First-principles data

Compound	Symmetry	Functional	Result
Ag2AlGaSe4	#82	r2SCAN meta-GGA	unit cell volume 395.4 Å³; number of atoms in the cell 16
ScCo2	#194	GGA-PBE	cell volume V 163.7 Å³; number of atoms in the cell 12